DFT results

We ran r2SCAN on La2 Ni4 P1 Si3 (P4mm) and found that its distance to the convex hull is 67 meV per atom, its cohesive energy is 5.25 eV per atom, its N(E$_F$) is 0.59 per eV per atom, its Sommerfeld parameter γ from the bare DOS at E$_F$ is 13.8 mJ/(mol K²) and its density is 6.51 g/cm3.
We ran r2SCAN on TmRuB2 (Pnma) and found that its distance to the convex hull is 0.0 meV per atom, its N(E$_F$) is 0.59 per eV per atom, its Sommerfeld parameter γ from the bare DOS at E$_F$ is 5.56 mJ/(mol K²) and its density is 10.07 g/cm3.
When N1 Ni2 Zr4 (Fd$\bar{3}$m) is calculated with r2SCAN, the distance to the convex hull is 37 meV per atom, the cohesive energy is 6.11 eV per atom, the N(E$_F$) is 0.63 per eV per atom, the Sommerfeld parameter γ from the bare DOS at E$_F$ is 10.43 mJ/(mol K²) and the density is 7.29 g/cm3.
We ran r2SCAN on Ir2 Sn4 Sr3 (C2/m) and found that its distance to the convex hull is 48 meV per atom, its cohesive energy is 4.23 eV per atom, its N(E$_F$) is 0.51 per eV per atom, its Sommerfeld parameter γ from the bare DOS at E$_F$ is 10.89 mJ/(mol K²), its density is 7.60 g/cm3 and its SOC-corrected formation energy is -0.597 eV per atom.
When Bi1 O2 Tb2 (I4/mmm) is calculated with r2SCAN (remark: 4f levels left out), the distance to the convex hull is 0.0 meV per atom, the N(E$_F$) is 0.12 per eV per atom, the Sommerfeld parameter γ from the bare DOS at E$_F$ is 1.40 mJ/(mol K²), the density is 9.12 g/cm3 and the SOC-corrected formation energy is -2.958 eV per atom.
We ran r2SCAN on Ag3 Ba2 Sr1 (P4/mmm) and found that its distance to the convex hull is 49 meV per atom, its cohesive energy is 2.64 eV per atom, its N(E$_F$) is 0.92 per eV per atom, its Sommerfeld parameter γ from the bare DOS at E$_F$ is 12.96 mJ/(mol K²) and its density is 5.84 g/cm3.
We ran r2SCAN on Al2 Mg1 Zn2 (I4/mmm) and found that its distance to the convex hull is 75 meV per atom, its cohesive energy is 2.39 eV per atom, its N(E$_F$) is 0.24 per eV per atom, its Sommerfeld parameter γ from the bare DOS at E$_F$ is 2.85 mJ/(mol K²) and its density is 3.96 g/cm3.
When Ca2 Ce1 Se6 Tl3 (C2/m) is calculated with r2SCAN+rVV10, the distance to the convex hull is 62 meV per atom, the cohesive energy is 4.04 eV per atom, the N(E$_F$) is 0.53 per eV per atom, the Sommerfeld parameter γ from the bare DOS at E$_F$ is 14.9 mJ/(mol K²), the density is 6.34 g/cm3 and the SOC-corrected formation energy is -1.343 eV per atom.
We ran r2SCAN on KIr2As2 (I4/mmm) and found that its distance to the convex hull is 0.0 meV per atom, its cohesive energy is 4.71 eV per atom, its N(E$_F$) is 0.25 per eV per atom, its Sommerfeld parameter γ from the bare DOS at E$_F$ is 2.95 mJ/(mol K²), its density is 8.79 g/cm3 and its SOC-corrected formation energy is -0.514 eV per atom.
When Ge1 Pd4 Si3 Y2 (P$\bar{4}$m2) is calculated with r2SCAN, the distance to the convex hull is 59 meV per atom, the cohesive energy is 5.14 eV per atom, the N(E$_F$) is 0.44 per eV per atom, the Sommerfeld parameter γ from the bare DOS at E$_F$ is 10.4 mJ/(mol K²) and the density is 7.25 g/cm3.
When Ni1 Pt3 Y4 (Pmm2) is calculated with r2SCAN, the distance to the convex hull is 8 meV per atom, the cohesive energy is 5.87 eV per atom, the N(E$_F$) is 0.70 per eV per atom, the Sommerfeld parameter γ from the bare DOS at E$_F$ is 13.20 mJ/(mol K²), the density is 9.56 g/cm3 and the SOC-corrected formation energy is -1.078 eV per atom.
We ran r2SCAN+rVV10 on Na2 Te6 Ti2 U1 (C2/m) and found that its distance to the convex hull is 30 meV per atom, its cohesive energy is 3.99 eV per atom, its N(E$_F$) is 0.31 per eV per atom, its Sommerfeld parameter γ from the bare DOS at E$_F$ is 8.0 mJ/(mol K²), its density is 5.75 g/cm3 and its SOC-corrected formation energy is -0.975 eV per atom.
When Al3 Ca2 Pt2 Sn1 (Cm) is calculated with r2SCAN, the distance to the convex hull is 60 meV per atom, the cohesive energy is 4.60 eV per atom, the N(E$_F$) is 0.36 per eV per atom, the Sommerfeld parameter γ from the bare DOS at E$_F$ is 6.72 mJ/(mol K²), the density is 6.80 g/cm3 and the SOC-corrected formation energy is -0.900 eV per atom.
We ran r2SCAN+rVV10 on Ag1 Se3 Te2 (Immm) and found that its distance to the convex hull is 71 meV per atom, its cohesive energy is 2.70 eV per atom, its N(E$_F$) is 0.41 per eV per atom, its Sommerfeld parameter γ from the bare DOS at E$_F$ is 5.82 mJ/(mol K²), its density is 6.69 g/cm3 and its SOC-corrected formation energy is 0.014 eV per atom.
When Bi1 Ca1 Pt1 (F$\bar{4}$3m) is calculated with r2SCAN+rVV10, the distance to the convex hull is 47 meV per atom, the cohesive energy is 4.44 eV per atom, the N(E$_F$) is 0.63 per eV per atom, the Sommerfeld parameter γ from the bare DOS at E$_F$ is 4.47 mJ/(mol K²), the density is 9.73 g/cm3 and the SOC-corrected formation energy is -0.752 eV per atom.
We ran r2SCAN on Sc3Ag2Sn (Cmmm) and found that its distance to the convex hull is 93 meV per atom, its cohesive energy is 3.91 eV per atom, its N(E$_F$) is 0.81 per eV per atom, its Sommerfeld parameter γ from the bare DOS at E$_F$ is 11.40 mJ/(mol K²), its density is 6.23 g/cm3 and its SOC-corrected formation energy is -0.400 eV per atom.